Crystal  Symmetry  Method  Result
LaNaSeTe  R-3m, No. 166  SevenNet-l3i5 (machine-learned potential)  unit cell volume (hexagonal axes, Z = 6) 782.0 Å³
La2NiCuC  P4/mmm, No. 123  DFT (PBEsol)  volume of the unit cell (5 atoms) 99.24 Å³
Zn4As2IBr  I-4  DFT-LDA  unit cell volume 393.4 Å³; number of formula units Z 2
PbSn3Se4  Cmmm, No. 65  r2SCAN meta-GGA  unit cell volume (Z = 2) 444.9 Å³
GeTe2 (germanium ditelluride)  P63mc, No. 186  r²SCAN+rVV10  unit cell volume (Z = 2) 163.7 Å³; volume per atom 27.29 Å³
BaMg3In9  C2/m, No. 12  r2SCAN meta-GGA  volume of the conventional unit cell 681.7 Å³; number of formula units Z 2
Ga3AlPN3  Pm  DFT (PBEsol)  volume of the unit cell 104.2 Å³; number of formula units Z 1; volume per atom 13.02 Å³
YAu  P63/mmc  MACE-MPA-0 (machine-learned potential)  conventional cell volume 106.0 Å³; number of formula units Z 2